Simulation summary

## V4O3F5 (Cm, monoclinic)
r2SCAN+U results
saturation magnetic polarisation J_s: 0.77 T